Simulation summary

- Hf2ZrPb3 (Cmmm): HISS lowest Γ-point phonon frequency excluding acoustic modes (imaginary reported as negative) 57.95 1/cm
- Nb2Cr3Mo (R-3m), (0001) biaxial strain, ε = +0.5%: r2SCAN meta-GGA lowest Γ-point phonon frequency excluding acoustic modes (imaginary reported as negative) 159.9 1/cm
- Ba2LuNbO6 (Fm-3m): HSE06 hybrid DFT (remark: doubtful: two programs disagree under PBEsol) lowest Γ-point phonon frequency excluding acoustic modes (imaginary reported as negative) -45.96 1/cm
- Na4K2I5Cl (C2/m): SevenNet-l3i5 (machine-learned potential) lowest Γ-point phonon frequency excluding acoustic modes (imaginary reported as negative) -40.06 1/cm
- Sc3PTe2 (I4/mmm): HSE06 hybrid DFT lowest Γ-point phonon frequency excluding acoustic modes (imaginary reported as negative) 58.18 1/cm
- inverse perovskite Sr3SnO, (001) biaxial strain, ε = +2.4%: N12 lowest Γ-point phonon frequency excluding acoustic modes (imaginary reported as negative) 83.07 1/cm
- NbCrCo (Imma), at a pressure of 3 GPa: PET-OMat-S (machine-learned potential) lowest Γ-point phonon frequency excluding acoustic modes (imaginary reported as negative) 121.9 1/cm
- TiSiO4 (I4_1/a): DFT (PBEsol) lowest Γ-point phonon frequency excluding acoustic modes (imaginary reported as negative) 225.4 1/cm, mean high-frequency relative permittivity 6.194, directionally averaged long-wavelength refractive index 2.489, birefringence (ne − no) -0.040
- NiCoO2 (R-3m), +3.6% biaxial strain parallel to (0001), zero out-of-plane strain: r2SCAN meta-GGA lowest Γ-point phonon frequency excluding acoustic modes (imaginary reported as negative) 192.7 1/cm
- Hf2TiNi (P4mm): DFT (PBEsol) lowest Γ-point phonon frequency excluding acoustic modes (imaginary reported as negative) 97.66 1/cm, phonon-limited basal-plane resistivity at 300 K 52.49 μΩ·cm, phonon-induced electrical resistivity in the c direction at 300 K 63.28 μΩ·cm, electron-phonon coupling constant λ 0.697, electron MFP at 300 K 2.301 nm
- V2Cu3Zn (P4/mmm): PET-OMAD-S (machine-learned potential) lowest Γ-point phonon frequency excluding acoustic modes (imaginary reported as negative) 98.31 1/cm
- Rb3TeF (Pm-3m): PET-OMAD-S (machine-learned potential) lowest Γ-point phonon frequency excluding acoustic modes (imaginary reported as negative) 45.01 1/cm